Computed values

Q: What does PBEsol give for Nb in Im3̄m?
A: The unit cell volume is 34.97 Å³ and the number of atoms in the cell is 2.

Task: estimate the SevenNet-l3i5 (machine-learned potential) result for VCoGe₂ (vanadium cobalt germanide) in P4/nmm.
Answer: unit cell volume (8 atoms) 112.6 Å³ and volume per atom 14.08 Å³

Q: What does LDA give for WMo₃O₁₂ (tungsten molybdenum oxide) in Cm?
A: The unit cell volume is 381.4 Å³ and the number of formula units Z is 2.

Q: What does PET-MAD-S 1.6 (machine-learned potential) give for Cs₂Ge₂BrCl₅ in Cm?
A: The unit cell volume (20 atoms) is 633.8 Å³.